Computed values

rVV10 gives monoclinic TaSn3S5Te2Se in Pm a unit cell volume of 320.6 Å³, a number of atoms in the cell of 12 and a volume per atom of 26.72 Å³.

PBEsol gives orthorhombic Sr2InGa3S8 in P222 a volume of the unit cell of 328.7 Å³, a number of formula units Z of 1 and a volume per atom of 23.48 Å³.